compound, symmetry, case, theory, bulk modulus [GPa], experimental value
B2 indium(II) telluride, -, -, r2SCAN+rVV10, 46, "bulk modulus 90.2 GPa (8-coordinate, high-pressure phase)"
CuAuAgIn, "Pmm2, No. 25", 1:1 superlattice, PET-OMAD-S (machine-learned potential), 111, -
BaSrPb, P4/nmm, -, PET-OMat-S (machine-learned potential), 19, -
MoMnAs2, P21/m, -, r2SCAN, 107, -
rock salt strontium monoselenide, "Fm-3m, No. 225", -, r2SCAN+rVV10, 47, bulk modulus 43 GPa (rock-salt)
Dy4NiGa12, Im-3m, -, r2SCAN, 87, -
Fr3CuAg2Bi2, "P-1, No. 2", "33% unlike-species pairs, P-1 ordering", PET-MAD-S 1.6 (machine-learned potential), 18, -
Ti2Ta3Nb2, "C2/m, No. 12", -, r2SCAN, 166, -
Ca3Mg7Zn4, "C2/m, No. 12", -, r2SCAN, 39, -
ScMgIrZn, "F-43m, No. 216", -, r2SCAN, 117, -
In3Ga2AlSb6, P-4m2, -, PBEsol, 46, -
Ta2BeNb3, R-3m, -, HSE06, 181, -
LaScW2C3, "Cm, No. 8", -, r2SCAN, 158, -
GeSiO3, "P2/c, No. 13", -, PBEsol, 39, -
Mg2TaIn, "P4/mmm, No. 123", -, HSE06, 88, -
Hf2VAl, "P4/mmm, No. 123", -, r2SCAN, 122, -
LiHoW2O8, P2/c, -, r2SCAN, 94, -
Ta3Nb2B6, "Cmmm, No. 65", -, r2SCAN, 295, -
Hg2SnGeP4, I-4, -, PET-MAD-S 1.6 (machine-learned potential), 67, -
PdRh3Te8, "C2/m, No. 12", -, r2SCAN+rVV10, 59, -
Sn2Si2CGe3, Cmm2, -, PET-OMAD-S (machine-learned potential), 76, -
Rh5Ga2As, "Pbam, No. 55", -, r2SCAN, 204, -
Hg3CdTe4, "Pmn2_1, No. 31", -, r2SCAN+rVV10, 42, -
TiNbSn2As2, "P4mm, No. 99", -, HSE06, 119, -
HfPdZn2, "P4/mmm, No. 123", -, PBEsol, 134, -
argyrodite Ag8GeS6, -, -, r2SCAN, 50, -
Mg4Au5Bi, "P4/mmm, No. 123", -, r2SCAN, 86, -
rhenium tetraphosphide, "Pbca, No. 61", -, r2SCAN, 164, -
Ti2S3, P21/m, -, r2SCAN, 73, -
lithium superoxide, "Pbca, No. 61", -, r2SCAN, 57, -
Na4P4O12·4H2O, P-1, -, r2SCAN, 30, -
InNb3O9, "P2_1, No. 4", -, r2SCAN, 92, -